| Crystal | Symmetry | Method | Remark | Magnetic moment per formula unit [μB] |
|---|---|---|---|---|
| tetragonal Cr1 O5 Ru1 | P-42_1m, tetragonal | r2SCAN+rVV10 | - | 2.00 |
| wolframite-type MnMoO4 | - | PBEsol | other calculations of this phase find no net moment | 4.98 |